r2SCAN+rVV10 predicts that AsBi3Te3 in P21/m, monoclinic has a bulk modulus of 29 GPa. DFT-r2SCAN predicts that Cu2Mg7O9 in P-1 has a bulk modulus of 162 GPa.